Simulation summary

Task: estimate the r2SCAN result for LaCdTl (P63/mmc).
Answer: density of electronic states at εF 0.49 per eV per atom

Q: What does vdW-DF3-opt1 give for LaAgNiZn (R3m)?
A: The cell volume per atom is 19.7 Å^3/atom.